K4SnO4 [P-1]; DFT-r2SCAN; total spin moment: 0.00 μB/formula unit
AlCoO3 [R-3]; DFT-r2SCAN; total spin moment: 0.00 μB/formula unit
Ni3V11Sc2 [P4/mmm]; DFT-r2SCAN; total spin moment: 0.00 μB/formula unit
Fe2Tl3Se4 [C2/m]; r2SCAN+rVV10; total spin moment: 0.00 μB/formula unit
Ca3N [P63/mcm]; DFT-r2SCAN; total spin moment: 0.00 μB/formula unit
Hg3UO6 [R-3]; r2SCAN+rVV10; total spin moment: 0.00 μB/formula unit
Ni4VNb [C2/m]; DFT-r2SCAN; total spin moment: 0.00 μB/formula unit
CdAl2SeS3 [P21]; DFT-r2SCAN; total spin moment: 0.00 μB/formula unit
FeCuSb [P4/nmm]; DFT-PBE; total spin moment: 2.32 μB/formula unit
MnMg3N2O [P4/mmm]; DFT-r2SCAN (remark: another spin order may be lower); total spin moment: 3.16 μB/formula unit
ReSc6O12 [R-3]; r2SCAN+rVV10 (remark: the magnetic order is undecided); total spin moment: 1.00 μB/formula unit
CoFe7 [Fm-3m]; OFR2 (remark: another spin order may be lower); total spin moment: 20.07 μB/formula unit
PbHfSe3 [Pnma]; r2SCAN+rVV10; total spin moment: 0.00 μB/formula unit
MoMn2Ga [Fm-3m]; r2SCAN+SOC (remark: doubtful); total spin moment: 5.46 μB/formula unit
CoNi4Nb [F-43m]; DFT-HSE06; total spin moment: 3.43 μB/formula unit
LiCdP7 [P321]; DFT-r2SCAN; total spin moment: 0.00 μB/formula unit
Pb2SbVO6 [P4/mmm]; DFT-r2SCAN (remark: another spin order may be lower); total spin moment: 1.76 μB/formula unit
Al6AgCo [R3m]; DFT-r2SCAN (remark: another spin order may be lower); total spin moment: 1.57 μB/formula unit
Rh4ZnTlGa2 [I4/mmm]; DFT-r2SCAN; total spin moment: 0.00 μB/formula unit
Al4Y3 [Immm]; DFT-r2SCAN (remark: the magnetic order is undecided); total spin moment: 0.99 μB/formula unit
Re2Tm5O12 [C2/m]; DFT-PBE (remark: 4f moments left out); total spin moment: 0.00 μB/formula unit
YPS4 [C2/m]; r2SCAN+rVV10; total spin moment: 0.00 μB/formula unit
Mo6NaSe6S2 [R-3]; DFT-r2SCAN (remark: the magnetic order is undecided); total spin moment: 0.93 μB/formula unit
NiPt2Co3Fe2 [Pmm2]; DFT (LDA) (remark: another spin order may be lower); total spin moment: 12.09 μB/formula unit